DFT results

* TlMgPuBr₆ in P3̄1c: r²SCAN+rVV10 shifted to the HSE06 gap refractive index at 589 nm (E ⊥ c) 1.84, n (E ∥ c, λ = 589 nm) 1.81
* ScRhNiSi₃ in C2/m, substitutional Ga impurity at the Si site (Ga_Si) (3-fold site), sublattice concentration 1/24: HSE12s near-Fermi-level density of states (DOS, window half-width ≈ 0.4 eV) 0.283 states/eV per atom
* Cs2RbSbF6 in R3: PBEsol low-frequency dielectric constant 8.9
* TiV7 in R-3m: the RPA on formation and cohesion (on r²SCAN's orbitals) (remark: from hcp Ti) E_f (RPA) 0.10 eV atom⁻¹
* Mg₂VNi₃Bi₃ in Cc: r²SCAN unsigned on-site spin magnetic moment (V, w/ SOC) 1.61 Bohr magnetons
* Sr₂AgSi₂ in C2/m: r²SCAN strontium 4d density of states at the Fermi energy per eV per strontium atom 0.41, silver 4d density of states at the Fermi energy per eV per silver atom 0.070, silicon 3p density of states at the Fermi energy per eV per silicon atom 0.61
* Sn₄SSe₇ in Cm: HSE06+D3(BJ) (remark: doubtful) mh* (harmonic average over directions) 0.432 m_e
* Pm₃Er in P6₃/mmc: r²SCAN, quasi-harmonic to first order r²SCAN orientation-averaged coefficient of linear thermal expansion at 300 K 3.9 10⁻⁶/K, mean linear CTE (300–1000 K, r2SCAN) 3.8 10⁻⁶/K, r2SCAN Grüneisen parameter γ at 300 K 0.33, constant-volume thermal pressure coefficient at 300 K from the r2SCAN functional 0.41 MPa/K
* calcium squarate (CaC₄O₄) in I4₁/amd, CB electrons: HSE06 + spin-orbit coupling Seebeck coefficient α for a doping density of 1e+18/cm³ at 300 K -662 μV/K, Seebeck coefficient α for a doping density of 1e+19/cm³ at 300 K -464 μV/K, Seebeck coefficient α for a doping density of 1e+20/cm³ at 300 K -269 μV/K, Seebeck coefficient α for a doping density of 1e+21/cm³ at 300 K -104 μV/K
* CsTcF₅ in Pmc2₁: r²SCAN shifted to the HSE06 gap refractive index at 589 nm for light polarized along a 1.57, refractive index n along [010] at λ = 589 nm 1.57, n (E ∥ c, λ = 589 nm) 1.58
* C54 TiSi2 in Fddd, (001) surface, ending in TiSi2 over TiSi2: r²SCAN WF 3.60 eV [measured: TiSi2 (Fddd): work function = 3.95 eV]
* Y₃Sb₂Te in P3̄m1: r²SCAN modulus of rigidity (G) 39 GPa, Young modulus 97 GPa
* Y₃Cu₄B₄C₃ in I4/mmm: r²SCAN L* value 70, a* value -1, color parameter b* 2, chroma C* 2
* MgMnCu4In2 in P4/mmm: r²SCAN reflectivity at 450 nm 54 %, reflectivity at 550 nm 55 %, reflectivity at 633 nm 55 %, reflectivity at 650 nm 55 %
* V2SiO4 in Fd-3m, (110) surface, ending in half a plane of V over O: r²SCAN+U empty surface state depth below EC 1.68 eV, mean of the two principal surface stresses (tension positive) -0.1 N/m
* BeZnS₂ in Pmc2₁: PBEsol V/N 16.6 A^3/atom